Calculated properties

r2SCANh gives Ba2CoSi2O7 (P-421m) a unit-cell volume (24 atoms) of 365.0 Å³ and a volume per atom of 15.21 Å³.
EAM (force field) predicts that Mo<sub>3</sub>Ni (No. 223) has a volume of the conventional unit cell of 122.1 Å³ and a number of atoms in the cell of 8.
GGA-PBEsol predicts that HfSeH2 (R3m) has a cell volume V (hexagonal axes) of 139.4 Å³ and a number of atoms in the cell of 12.
r2SCAN+U+rVV10 gives Cr18Si5O33(CH3)5(BO3) (P3) a cell volume (80 atoms) of 886.4 Å³.
GGA-PBEsol predicts that Zr<sub>2</sub>AuZn (No. 123) has a unit cell volume (Z = 1) of 73.73 Å³.
MACE-MPA-0+D3(BJ) (machine-learned potential) gives ordered In<sub>0.4</sub>Ga<sub>0.6</sub>As (No. 8) a cell volume V (20 atoms) of 503.1 Å³.
SevenNet-l3i5 (machine-learned potential) gives Sc<sub>4</sub>CuAgAl<sub>2</sub> (No. 123) a unit cell volume of 156.4 Å³ and a number of atoms in the cell of 8.
Stillinger-Weber (force field) predicts that Zn<sub>2</sub>SSe (No. 115) has a cell volume V of 85.90 Å³ and a number of formula units Z of 1.